| crystal | space group | case | method | remark | highest phonon wavenumber at q = 0 (without LO–TO splitting) [1/cm] |
|---|---|---|---|---|---|
| Rb2Ba2BiSb | P-4m2, No. 115 | in the unit cell of K2Ba2BiSb | PET-MAD-S 1.6 (machine-learned potential) | without LO-TO splitting | 124 |